Simulation summary

compound & space group & method & average distance from the Co site to its 6 nearest neighbors [Å] \\
\hline
Co₂FeS₄ & C2/m, monoclinic & PBEsol & 2.252 \\